monoclinic Li2CaBeN2 (space group P21) by DFT (r2SCAN) → net magnetic moment 0.00 μB per formula unit
Na3AlNb2O6 (space group R-3m) by DFT (r2SCAN) → net magnetic moment 0.00 μB per formula unit
Y5Fe8Ni2 (space group I-4) by DFT-PBE (remark: another spin order may be lower) → net magnetic moment 14.94 μB per formula unit
trigonal LiTa6Nb12C15S6 (space group P-31m) by DFT (r2SCAN) → net magnetic moment 0.00 μB per formula unit
K3Ni2ZnF9 (space group P63/mmc) by DFT (r2SCAN) (remark: another spin order may be lower) → net magnetic moment 4.00 μB per formula unit
hexagonal Li2Sr2BN3 (space group P-6m2) by DFT (r2SCAN) → net magnetic moment 0.00 μB per formula unit
C15 NbCo2 by revPBE → net magnetic moment 0.62 μB per formula unit
GdNi2O4 (space group C2/c) by r2SCAN+U → net magnetic moment 0.00 μB per formula unit
TlI-type SnS by HSE06+D3 → net magnetic moment 0.00 μB per formula unit
GaSiO3 (space group I41/a) by r2SCAN+rVV10 → net magnetic moment 0.00 μB per formula unit
cubic LiCa2In (space group Fm-3m) by DFT (r2SCAN) → net magnetic moment 0.00 μB per formula unit
monoclinic ZrNiGa23Al8Sb32 (space group Cm) by r2SCAN+rVV10 → net magnetic moment 0.00 μB per formula unit
orthorhombic Na2MnCl4 (space group Pbam) by r2SCAN+U → net magnetic moment 0.00 μB per formula unit
rhombohedral Sr3Al2O6 (space group R-3) by hybrid DFT (HSE06) → net magnetic moment 0.00 μB per formula unit
hexagonal EuNi4B (space group P6/mmm) by DFT-PBE → net magnetic moment 6.60 μB per formula unit
orthorhombic Ho3Pd4Ge4 (space group Immm) by DFT (r2SCAN) (remark: 4f moments left out) → net magnetic moment 0.00 μB per formula unit
orthorhombic Ta3Co2Si3 (space group Cmcm) by DFT-PBE → net magnetic moment 0.00 μB per formula unit
hexagonal Zr2Ni3Ga (space group P63/mmc) by DFT-PBE → net magnetic moment 0.00 μB per formula unit
cubic PtTl2 (space group Fm-3m) by DFT (r2SCAN) → net magnetic moment 0.00 μB per formula unit
monoclinic VSSe (space group Cm) by rev-vdW-DF2 (remark: another spin order may be lower) → net magnetic moment 0.76 μB per formula unit
monoclinic Fe2CoPdNi2 (space group C2/m) by DFT (r2SCAN) (remark: another spin order may be lower) → net magnetic moment 9.50 μB per formula unit
hexagonal Ti6AlSn (space group P-6m2) by DFT (r2SCAN) → net magnetic moment 0.00 μB per formula unit
RbPN2 (space group I-42d) by r2SCAN+rVV10 → net magnetic moment 0.00 μB per formula unit
tetragonal CuMg2InSe4 (space group I-42m) by r2SCAN+rVV10 → net magnetic moment 0.00 μB per formula unit
tetragonal CdZnSn2As4 (space group I-4) by rev-vdW-DF2 → net magnetic moment 0.00 μB per formula unit
layered hexagonal MgMoN2 by r2SCAN+rVV10 → net magnetic moment 0.00 μB per formula unit
hexagonal K3NbO4 (space group P63mc) by DFT (r2SCAN) → net magnetic moment 0.00 μB per formula unit
tetragonal Hf3Pt15Cu2 (space group P4mm) by DFT-PBE → net magnetic moment 0.00 μB per formula unit
monoclinic MgCdS2 (space group P2/m) by r2SCAN+rVV10 → net magnetic moment 0.00 μB per formula unit
trigonal K3Sb3O8 (space group P-3m1) by DFT (r2SCAN) → net magnetic moment 0.00 μB per formula unit
Ba3Ti3O8 (space group Cmcm) by r2SCAN+rVV10 → net magnetic moment 1.94 μB per formula unit
monoclinic CuSO4 (space group P21/m) by rev-vdW-DF2 (remark: not the ground state) → net magnetic moment 1.00 μB per formula unit